Ba₄GaBi (C2/c) by r²SCAN -> magnetisation μ0M 0.035 T, degree of spin polarisation at the Fermi energy 34 %
Ti₄Nb₄Al (Fmmm) by r²SCAN -> C11 167 GPa, C12 111 GPa, C13 95.1 GPa, C22 162 GPa, C23 102 GPa, C33 193 GPa
AgIrO₄ (P-1) by r²SCAN -> bulk modulus B 93 GPa
Ag₅Au₁₂Ga₂ (C2/m) by r²SCAN -> density of states at the Fermi level 0.24 per eV per atom
Ga₅N₃As₂ (R3m) by GGA-PBEsol (remark: without LO-TO splitting) -> highest optical phonon frequency at Γ 628 cm^-1
Sr₃Pd₄Al₄ (Immm) by r²SCAN -> cell volume per atom 21.0 A^3/atom
ordered RbMg₀.₅Cd₀.₅As (P-4m2) by r²SCAN+rVV10 -> DOS effective mass md* of the conduction band 0.14 m₀, CB effective density of states at 300 K 1.3e+18 cm⁻³, energy of the next conduction band above the lowest one 0.65 eV, valence-band hole effective mass 0.59 m₀, m*_DOS,h 1.9 m₀, valence band effective density of states Nv at 300 K 6.4e+19 cm⁻³
GaAs(110)/ZnGeAs₂(110) heterointerface by r²SCAN+rVV10 with dielectric-dependent hybrid r²SCAN band edges (remark: not checked against measurements) -> valence band step from ZnGeAs₂ to GaAs -0.13 eV, conduction band step from ZnGeAs₂ to GaAs 0.24 eV
ordered AlSeI₀.₅Cl₀.₅ (Cm) by r²SCAN+rVV10 -> theoretical energy band gap 2.38 eV
(10-13) Fe₁₂CN₂ surface (P312) by r²SCAN -> γ_surf 2.07 J/m2
BaMgHgCl6 (P312) by HSE -> theoretical energy band gap 4.24 eV
CaYPd₄Ge₂ (P-6m2) by r²SCAN -> calcium 3d density of states at the Fermi energy per eV per calcium atom 0.27, yttrium 4d density of states at the Fermi energy per eV per yttrium atom 0.54, palladium 4d density of states at the Fermi energy per eV per palladium atom 0.23, germanium 4s density of states at the Fermi energy per eV per germanium atom 0.034, germanium 4p density of states at the Fermi energy per eV per germanium atom 0.71